HgRa2Br6 in #225
functional: r²SCAN+rVV10
volume of the unit cell (Z = 4): 1167 Å³

ordered AlP0.5As0.5 in #160
functional: r²SCAN
unit-cell volume (hexagonal axes, 12 atoms): 260.7 Å³

ordered GaTe0.25Se0.25S0.5 in #156
functional: PBE+D3(BJ)
cell volume V (8 atoms): 194.4 Å³

AlB2-type ScB2
functional: DFT-LDA
unit-cell volume (Z = 1): 28.64 Å³

CaW2O6 in Pnma
functional: r²SCANh
unit cell volume: 445.7 Å³
number of formula units Z: 4

Ba8As4OH2 in I4/mmm
functional: r²SCAN
volume of the unit cell (30 atoms): 930.4 Å³

Al7Y2Mg in #115
functional: r²SCAN+D3(BJ)-ATM
unit cell volume (10 atoms): 201.1 Å³
volume per atom: 20.11 Å³

ZnLi4N2 in #166
functional: r²SCAN
unit cell volume (hexagonal axes, Z = 3): 214.4 Å³
volume per atom: 10.21 Å³

ordered Mg0.25Hg0.25Zn0.5Se in #121
functional: PET-OMat-S+D3(BJ) (machine-learned potential)
unit cell volume: 400.4 Å³
number of atoms in the cell: 16

BiPdSb in #198
functional: r²SCAN
unit cell volume (Z = 4): 294.4 Å³

SnPbK2As2 in #156
functional: DFT-LDA
unit cell volume: 180.6 Å³
number of atoms in the cell: 6
volume per atom: 30.10 Å³

BiSnCuIn in #156
functional: rev-vdW-DF2
volume of the unit cell (Z = 1): 105.7 Å³

Ba2RuCoO6 in Fm-3m
functional: GGA-PBEsol
volume of the unit cell: 497.5 Å³
number of atoms in the cell: 40

Al2Zn4Ba2SiGe in #38
functional: PET-OMat-S (machine-learned potential)
cell volume V: 446.8 Å³
number of formula units Z: 2

Cs2FBr in #127
functional: GGA-PBEsol
cell volume V: 271.8 Å³
number of atoms in the cell: 8

InAgSe2 in #156
functional: GGA-PBEsol
unit cell volume: 110.2 Å³
number of formula units Z: 1

layered hexagonal MoMgN2
functional: GGA-PBEsol
unit-cell volume (Z = 2): 76.48 Å³
volume per atom: 9.560 Å³

LiCoBr2F in C2/m
functional: r²SCAN+U
unit-cell volume (Z = 30): 2923 Å³

Hf2Al2RbN5 in #164
functional: r²SCAN+rVV10
volume of the unit cell (10 atoms): 128.8 Å³

Tc2CaP2 in #139
functional: GGA-PBEsol
unit cell volume: 161.2 Å³
number of formula units Z: 2
volume per atom: 16.12 Å³

CaMnZn2 in P4/nmm
functional: GGA-PBEsol
volume of the conventional unit cell (Z = 2): 157.5 Å³

ThFeCo4 in P-6m2
functional: r²SCAN
volume of the conventional unit cell (Z = 1): 86.64 Å³

GaSrB2S2O4 in #2
functional: GGA-PBEsol
unit cell volume: 135.8 Å³
number of formula units Z: 1

ordered GaSe0.5S0.5 in #15
functional: HSE
unit-cell volume: 1666 Å³
number of atoms in the cell: 64
volume per atom: 26.03 Å³